Task: estimate the DFT (r2SCAN) result for In9 Ni13 (P-3m1).
Answer: bulk modulus 141 GPa

Task: estimate the hybrid DFT (HSE06) result for ZrTaO4 (P21/c).
Answer: maximum absolute local magnetic moment on Ta (atomic-sphere integration) 0.32 μB

Task: estimate the hybrid DFT (HSE06) result for Ba3 In1 S6 Tb1 (R-3c) (remark: 4f levels left out).
Answer: calculated direct band gap 3.61 eV

Q: What does r2SCAN+U give for NaVF4 (P21/c)?
A: The vibrational Helmholtz free energy at 50 K is 52 meV atom⁻¹, the vibrational Helmholtz free energy at 100 K is 50 meV atom⁻¹, the vibrational Helmholtz free energy at 200 K is 38 meV atom⁻¹, the vibrational Helmholtz free energy at 298 K is 18 meV atom⁻¹, the vibrational Helmholtz free energy at 600 K is -84 meV atom⁻¹ and the vibrational Helmholtz free energy at 1000 K is -276 meV atom⁻¹.